First-principles data

| formula | space group | method | result |
|---|---|---|---|
| KGe2V3O9 | P63/mmc, No. 194 | r²SCAN+U | cell volume V 409.5 Å³; number of formula units Z 2 |
| ZrNi4P2 | P42/mnm, No. 136 | r²SCAN | cell volume V 168.6 Å³; number of atoms in the cell 14; volume per atom 12.04 Å³ |
| MgSc2WTe6 | P1, No. 1 | r²SCAN+rVV10 | conventional cell volume (80 atoms) 2302 Å³ |
| Zn4TeSeCl4 | C2/m | rVV10 | cell volume V (20 atoms) 465.5 Å³ |
| CdSnSbP | Cc | HSE06 | conventional cell volume (Z = 4) 476.2 Å³ |
| ZnInAl2As3Se | R3m, No. 160 | HSE06 | unit cell volume (hexagonal axes, Z = 3) 584.4 Å³ |
| CsGeCl3 | R3m | r²SCAN+rVV10 | unit cell volume (hexagonal axes, 15 atoms) 607.4 Å³ |
| Al5PAsSb3 | Imm2, No. 44 | r²SCAN | unit cell volume (20 atoms) 522.4 Å³; volume per atom 26.12 Å³ |
| Na2LiAsS4 | I-42m, No. 121 | r²SCAN | unit cell volume 328.5 Å³; number of formula units Z 2 |
| Ga2AlB2N5 | Imm2, No. 44 | rVV10 | conventional cell volume 182.2 Å³; number of formula units Z 2; volume per atom 9.110 Å³ |
| PbSiGe2 | I-42d, No. 122 | r²SCAN | unit cell volume (Z = 4) 412.7 Å³ |
| CaZnO2 | Cmcm, No. 63 | MACE-MPA-0 (machine-learned potential) | conventional cell volume (16 atoms) 206.4 Å³ |
| TaMo3 | P2/m, No. 10 | GGA-PBEsol | unit cell volume (Z = 1) 63.33 Å³; volume per atom 15.83 Å³ |
| Cu4P3Te4 | P-1, No. 2 | PET-OMAD-S (machine-learned potential) | unit cell volume 477.9 Å³; number of formula units Z 2 |
| Ga5O6 | C2/m, No. 12 | r²SCAN | unit cell volume 517.0 Å³; number of formula units Z 4 |
| RbHgAuS2 | Cmme, No. 67 | r²SCAN+SOC | unit cell volume (Z = 4) 559.0 Å³ |